With PBEsol, we obtain for a KAg2VO4(100) slab in No. 121 (d_slab = 14.5 Å) a calculated Eg^dir of 0.897 eV.

Calculations on Hf2V3NbN6 in No. 187 with PET-OMAD-S (machine-learned potential) yield a min. optical phonon freq. at Γ (imag. as negative) of 66.84 cm^-1.

With r2SCAN, we obtain for Pt6Zn5In in No. 71 a real permittivity ε′ at 633 nm of -4.9 and an imaginary part of the dielectric constant at a wavelength of 633 nm of 13.

Calculations on YTiSbO6 in No. 149 with HSE06 yield a calculated energy gap of 4.64 eV.

Calculations on VPt9Sn2 in P4/mmm with r2SCAN yield a magnetization of 0.080 T and a Fermi-level spin polarization of 23 %.

With r2SCAN+rVV10, we obtain for orthorhombic Rb2P3(111) grown on tetragonal zinc fluoride (110) a work per unit area to separate the interface into two free surfaces of 0.54 J/m², a minimum interfacial distance of 2.28 Å and an interface dipole potential step ΔV of -2.04 eV.

With r2SCAN, we obtain for SbO2F in No. 15 (at T = 300 K) an upper cut-off frequency enclosing 50% of the integrated spectral thermal conductivity κ(ω) of 79 cm^-1 and an upper cut-off frequency enclosing 90% of the integrated spectral thermal conductivity κ(ω) of 156 cm^-1.

Calculations on TiNb2P in No. 63 with r2SCAN yield a 3d-projected local density of states at the Fermi level per eV per titanium atom of 0.76, a 4d-projected local density of states at the Fermi level per eV per niobium atom of 0.55 and a 3p-projected local density of states at the Fermi level per eV per phosphorus atom of 0.056.

With r2SCAN, we obtain for Ca3Co3N5 in P-1 an average Ca Bader charge of 1.46 e, an average Co Bader charge of 1.00 e and an average N Bader charge of -1.48 e.

Calculations on CdBe7S5Se3 in P3m1 (+1% biaxial strain in the (0001) plane) with PBEsol (remark: without LO-TO splitting) yield a highest optical phonon frequency at Γ of 630 cm^-1.

Calculations on a Cr substitutional on Tb in BaTb2S4 in No. 62 (4c site (0.08, 0.25, 0.9), most favorable growth conditions for this defect) with r2SCAN+rVV10 with HSE06 band edges (remark: further charges may be stable) yield an energy of defect formation with the Fermi level at the gap centre of 0.76 eV.

Calculations on KTbCr2O8 in No. 19 with r2SCAN shifted to the HSE06 gap yield a refractive index in the long-wavelength limit of 2.03, a high-frequency dielectric constant of 4.13, a refractive index at 589 nm of 2.11, a long-wavelength birefringence of 0.037, a birefringence value (Δn) at λ = 589 nm of 0.040 and a reciprocal dispersive power of 17.

With r2SCAN, we obtain for a CoNi5(110) slab in No. 123 (d_slab = 6.9 Å) a DOS near EF (about ±0.2 eV) of 1.207 states/eV per atom, an electron spin polarization in an energy window around EF of -69.30 % and a largest single-site spin moment (m_max) of 2.103 μ_B.

With r2SCAN+rVV10, we obtain for La6As2P3Te in No. 12 (remark: metallic, and in good metals electrons carry most of the heat) a ratio of bulk to shear moduli (K/G) of 1.67, a longitudinal elastic wave velocity (vl) of 4.81 km s⁻¹, a sound velocity vT (shear mode) of 2.78 km s⁻¹, a mean acoustic wave velocity of 3.08 km s⁻¹, a Debye temp. of 298 K and a minimum lattice thermal conductivity κ_min of 0.61 W m⁻¹ K⁻¹.

Calculations on N vacancy (V_N) diffusion in gallium nitride (GaN) (+3 charge state) with r2SCAN (remark: not checked against measurements) yield a barrier height for a single migration step of 3.18 Å (shortest jump length) of 2.92 eV.

With r2SCAN, we obtain for Cd4SSe2Te in No. 99 a C33 of 50.09 GPa, a C44 of 24.55 GPa, a VRH Poisson's ratio of 0.315, a longitudinal wave velocity of the polycrystalline aggregate of 3.571 km s⁻¹, a polycrystalline transverse sound velocity of 1.857 km s⁻¹ and a Debye characteristic temperature from elastic data of 214.7 K.